Calculated properties

ZnSiAsP (I2_12_12_1) was studied in r2SCAN, where its slope of the VB edge energy vs. temperature at T = 300 K in a fixed cell equals 0.10 meV/K, its zero-point shift ΔE_VBM without lattice expansion equals 25 meV and its VB edge energy shift ΔEv at 300 K excluding lattice expansion equals 44 meV.